First-principles data

- beta1-Cu3Al in Fm-3m, dilute Ga solute: r²SCAN (remark: it replaces Al) solution energy at the solubility limit 0.03 eV, relaxation volume ΔV_rel 0.4 Å³ per solute atom
- a-(HfO2)0.702(La2O3)0.19(SrO)0.107: r²SCAN+rVV10 (remark: a learned potential made the glass) Cahill minimum lattice thermal conductivity at 300 K 0.78 W m⁻¹ K⁻¹, high-temperature limit of the Cahill-Pohl minimum thermal conductivity 0.85 W m⁻¹ K⁻¹, longitudinal sound speed cL 4.41 km s⁻¹, vT 2.30 km s⁻¹
- CaYCo4P4 in P4/mmm: r²SCAN minimum Co–P interatomic distance 2.21 Å, minimum Ca–P interatomic distance 2.98 Å, minimum Y–P interatomic distance 2.98 Å
- cubic NbFe4Ru in F-43m, (100) slab, terminated by 2 Fe over Ru: r²SCAN work function φ 3.94 eV
- orthorhombic CsLiHgS2 in Cmme: r²SCAN+rVV10 average electron effective mass 0.54 m₀
- orthorhombic ordered Ge0.5Si0.5O2 in Cmmm, P = 9 GPa: PBEsol (remark: without LO-TO splitting) highest optical phonon frequency at Γ 922 1/cm
- Ba2AlNbO6 in Fm-3m: r²SCAN average LO phonon energy 79 meV
- Tl2MoOF5 in I4mm: HSE06 max. abs. magnetic moment per Mo atom (within atomic spheres) 0.45 Bohr magnetons
- trigonal ordered Hf0.75Zr0.25Se2 in P-3m1, P = 2 GPa: r²SCAN+rVV10 a-axis lattice constant 3.726 Å, lattice parameter c 23.97 Å, density 7.252 g/cc, mean nearest-neighbour distance 2.661 Å, distance from hafnium to the closest atom in its first coordination shell 2.657 Å, maximum first-shell bond length around hafnium 2.657 Å
- orthorhombic TlICl4 in Fddd: r²SCAN+rVV10 shifted to the HSE06 gap threshold energy for direct absorption of 1 per micrometer 3.07 eV, calculated excess of the optical onset over the energy gap 0.37 eV, threshold energy for direct absorption of 10 per micrometer 3.76 eV, 589 nm absorption coefficient due to k-conserving transitions 0.00 per μm, theoretical maximum power conversion efficiency of a 0.5 μm thick solar cell from direct absorption 3.0 %
- ZrTeO4 in C2/c: r²SCAN calculated direct band gap 2.18 eV
- In0.375Al0.5Ga0.125Sb/InSb0.625As0.375 heterojunction, strained to InP0.375Sb0.625 (001): HSE06 with spin–orbit coupling (remark: a layer has next to no gap) ΔEc (second layer relative to the first layer) -0.931 eV, ΔEv (first layer relative to the second layer) -0.107 eV, calculated Eg(first layer) 1.016 eV, calculated Eg(second layer) -0.023 eV
- monoclinic Na2Ga2GeO6 in C2/m, point defect Al_Ge: r²SCAN with HSE06 band edges (remark: further charges may be stable) (-/0) defect level above the top of the valence band 1.65 eV, (-/0) defect level below the bottom of the conduction band 3.50 eV
- Zn3(BO3)(PO4) in P-6: r²SCAN hole effective mass in the ab plane 22 m₀, c-axis hole effective mass 5.6 m₀
- MgC2 in P42/mnm, (100) surface, 15.7 Å film: rev-vdW-DF2 valence band maximum below the vacuum level 6.39 eV
- monoclinic SrCaMnTiO6 in P2_1: r²SCAN+U largest sphere-integrated spin magnetic moment 2.53 Bohr magnetons, energy difference E_non-AM − EAM between the most stable non-altermagnetic and altermagnetic orders -0.2 meV per magnetic atom